formula  symmetry  theory  linear dichroism of the N K edge [Mb]  depth of the N K edge's first peak under the conduction band by the Bethe-Salpeter equation [eV]
CNOF5  Cm  BSE on r2SCAN  24.396  10.1